Simulation summary

Crystal; Symmetry; Functional; Remark; Theoretical total in-gap energy width of surface states [eV]; Theoretical band gap narrowing due to occupied surface states [eV]; Theoretical band gap narrowing due to unoccupied surface states [eV]
Ga4SnSb2Se; I-4; a search for surface states (r2SCAN+rVV10); "may differ on a face or cut of like energy; a narrow gap among heavy atoms, without spin-orbit coupling"; 0.00; 0.00; 0.00